Calculated properties

Task: estimate the Boltzmann equation in PET-MAD, on a structure that the potential relaxed and DFT didn't result for Cu2MoO4 in Pbcn (temperature: 300).
Answer: mean lattice thermal conductivity at 300 K by the Boltzmann equation in a learned potential 2.75 W/(m K), lattice thermal conductivity in its best direction at 300 K by the Boltzmann equation in a learned potential 4.11 W/(m K), lattice thermal conductivity in its worst direction at 300 K by the Boltzmann equation in a learned potential 1.41 W/(m K), ratio of the best direction's lattice thermal conductivity to the worst's at 300 K by the Boltzmann equation in a learned potential 2.91, mean lattice thermal conductivity with one isotope of each element at 300 K by the Boltzmann equation in a learned potential 2.78 W/(m K) and mean width of the phonons, as a share of their frequency, at 300 K by the Boltzmann equation in a learned potential 3.05 %

Task: estimate the Boltzmann equation in PET-MAD, on a structure that the potential relaxed and DFT didn't result for ZnGeN₂ in Pna2₁ (temperature: 300).
Answer: mean lattice thermal conductivity at 300 K by the Boltzmann equation in a learned potential 66.52 W/(m K), lattice thermal conductivity in its best direction at 300 K by the Boltzmann equation in a learned potential 70.71 W/(m K), lattice thermal conductivity in its worst direction at 300 K by the Boltzmann equation in a learned potential 62.62 W/(m K), ratio of the best direction's lattice thermal conductivity to the worst's at 300 K by the Boltzmann equation in a learned potential 1.13, mean lattice thermal conductivity with one isotope of each element at 300 K by the Boltzmann equation in a learned potential 72.57 W/(m K) and mean width of the phonons, as a share of their frequency, at 300 K by the Boltzmann equation in a learned potential 0.70 %

Q: What does Boltzmann equation in PET-OMat, on a structure that the potential relaxed and DFT didn't give for NiMg₂O₃ in Immm (temperature: 300, grain: 20)?
A: The mean lattice thermal conductivity at 300 K by the Boltzmann equation in a learned potential is 24.82 W/(m K), the lattice thermal conductivity in its best direction at 300 K by the Boltzmann equation in a learned potential is 26.65 W/(m K), the lattice thermal conductivity in its worst direction at 300 K by the Boltzmann equation in a learned potential is 22.55 W/(m K), the ratio of the best direction's lattice thermal conductivity to the worst's at 300 K by the Boltzmann equation in a learned potential is 1.18, the mean lattice thermal conductivity with one isotope of each element at 300 K by the Boltzmann equation in a learned potential is 25.85 W/(m K) and the mean width of the phonons, as a share of their frequency, at 300 K by the Boltzmann equation in a learned potential is 1.22 %.

Q: What does Boltzmann equation in PET-MAD, on a structure that the potential relaxed and DFT didn't give for Sn₃Cu₃Sr₃Ba₃SbSe₁₆ in R3c (temperature: 300)?
A: The mean lattice thermal conductivity at 300 K by the Boltzmann equation in a learned potential is 0.57 W/(m K), the lattice thermal conductivity in its best direction at 300 K by the Boltzmann equation in a learned potential is 0.64 W/(m K), the lattice thermal conductivity in its worst direction at 300 K by the Boltzmann equation in a learned potential is 0.54 W/(m K), the ratio of the best direction's lattice thermal conductivity to the worst's at 300 K by the Boltzmann equation in a learned potential is 1.18, the mean lattice thermal conductivity with one isotope of each element at 300 K by the Boltzmann equation in a learned potential is 0.57 W/(m K) and the mean width of the phonons, as a share of their frequency, at 300 K by the Boltzmann equation in a learned potential is 4.17 %.